First-principles data

At the r²SCAN level, CdHg<sub>2</sub>Zn<sub>2</sub>Se<sub>5</sub> (space group I-4m2, tetragonal) shows a cell volume V of 530.2 Å³ and a number of formula units Z of 2.

According to r²SCAN, KBiZn4O7 (space group P63mc) has a unit cell volume of 343.2 Å³ and a number of formula units Z of 2.

According to r²SCAN, Ba<sub>5</sub>AgZn<sub>4</sub> (space group P4/mmm, tetragonal) has a conventional cell volume (Z = 1) of 340.0 Å³.

According to r²SCAN, TlFe<sub>3</sub>Te<sub>3</sub> (space group P2<sub>1</sub>/m, monoclinic) has a volume of the unit cell of 340.9 Å³, a number of atoms in the cell of 14 and a volume per atom of 24.35 Å³.

According to GGA-PBEsol, ZnSe (space group Cm) has a conventional cell volume (12 atoms) of 268.4 Å³.

At the HSE12 level, TiNb<sub>4</sub> (space group R-3m, rhombohedral) shows a unit cell volume (hexagonal axes, Z = 3) of 265.3 Å³.

According to optB88-vdW, SrPdPt<sub>2</sub>O<sub>6</sub> (space group Cmmm, orthorhombic) has a volume of the unit cell of 253.0 Å³ and a number of atoms in the cell of 20.

At the r²SCAN level, HfZr5 (space group P-62m) shows a unit cell volume of 139.9 Å³, a number of formula units Z of 1 and a volume per atom of 23.31 Å³.

At the optB88-vdW level, TaSSe (space group P-6m2, hexagonal) shows a unit-cell volume (Z = 2) of 128.4 Å³ and a volume per atom of 21.40 Å³.

At the LDA level, TiHfTaSe<sub>6</sub> (space group P3m1, trigonal) shows a cell volume V (Z = 1) of 188.9 Å³ and a volume per atom of 20.99 Å³.

At the PET-OMat-S+D3(BJ) (machine-learned potential) level, TaNb2Sb3 (space group Cm) shows a cell volume V (Z = 4) of 498.9 Å³.

At the PET-MAD-S 1.6+D3(BJ) (machine-learned potential) level, Fr<sub>4</sub>Na<sub>3</sub>AgS<sub>4</sub> (space group C2/m, monoclinic) shows a unit cell volume (24 atoms) of 832.9 Å³.

At the r2SCAN+rVV10 level, U<sub>2</sub>O<sub>3</sub>Cl<sub>4</sub> (space group C2/m, monoclinic) shows a cell volume of 413.6 Å³ and a number of atoms in the cell of 18.

According to r²SCAN, Cu<sub>2</sub>ZnSiSe<sub>2</sub>S<sub>2</sub> (space group C2, monoclinic) has a conventional cell volume (16 atoms) of 310.9 Å³.

According to MS2, Mn5Si3-type Zr<sub>5</sub>Si<sub>3</sub> (space group P6<sub>3</sub>/mcm, hexagonal) has a cell volume of 305.6 Å³ and a number of atoms in the cell of 16.

According to r2SCAN+D3(BJ)-ATM, Pt<sub>2</sub>CuGa (space group Fm-3m, cubic) has a conventional cell volume (16 atoms) of 221.4 Å³.

According to r2SCAN+U, Mn<sub>2</sub>SiO<sub>6</sub> (space group C2/m, monoclinic) has a unit cell volume (18 atoms) of 164.2 Å³.

At the r2SCANh level, AgIrO3 (space group Pmma) shows a volume of the unit cell (Z = 2) of 122.7 Å³.

At the GGA-PBEsol level, ditantalum carbide (space group Pnma, orthorhombic) shows a unit cell volume (12 atoms) of 163.3 Å³ and a volume per atom of 13.61 Å³.

According to AM05, InGa<sub>2</sub>Al<sub>2</sub>P<sub>5</sub> (space group Imm2, orthorhombic) has a unit-cell volume of 425.8 Å³ and a number of atoms in the cell of 20.

At the PET-OMAD-S (machine-learned potential) level, thallous telluride (space group Cmcm, orthorhombic) shows a unit cell volume (Z = 4) of 414.3 Å³.

At the PET-OMAD-S (machine-learned potential) level, TiTa2B4 (space group Immm) shows a unit cell volume (14 atoms) of 139.6 Å³.

At the r²SCAN level, HfZrNiP (space group P2<sub>1</sub>/m, monoclinic) shows a unit-cell volume (8 atoms) of 131.2 Å³.

At the HSE level, MgRh<sub>2</sub>PdB (space group P4/mmm, tetragonal) shows a conventional cell volume of 68.19 Å³ and a number of formula units Z of 1.

At the r²SCAN level, Zr2TiB6 (space group P6/mmm) shows a cell volume V of 87.75 Å³, a number of atoms in the cell of 9 and a volume per atom of 9.750 Å³.

At the r²SCAN level, Zn<sub>2</sub>Al<sub>3</sub>InO<sub>8</sub> (space group R-3m, rhombohedral) shows a unit-cell volume (hexagonal axes) of 429.3 Å³, a number of formula units Z of 3 and a volume per atom of 10.22 Å³.

At the r²SCAN level, HfZrZn4 (space group Immm) shows a unit cell volume of 201.0 Å³ and a number of formula units Z of 2.

According to HSE, RuCu<sub>2</sub>Al<sub>3</sub> (space group P4/mmm, tetragonal) has a cell volume V of 79.47 Å³ and a number of atoms in the cell of 6.

According to GGA-PBE, PbSi<sub>7</sub>C<sub>8</sub> (space group P3m1, trigonal) has a cell volume of 183.0 Å³, a number of atoms in the cell of 16 and a volume per atom of 11.44 Å³.

At the r2SCAN+U level, CuZnCoF6 (space group C2/c) shows a unit-cell volume (Z = 4) of 410.0 Å³.

According to GGA-PBE, LaNi3RuB4 (space group P-1) has a conventional cell volume of 208.6 Å³ and a number of atoms in the cell of 18.

At the SCAN level, InGa3As4 (space group P-43m) shows a volume of the conventional unit cell of 192.6 Å³, a number of formula units Z of 1 and a volume per atom of 24.08 Å³.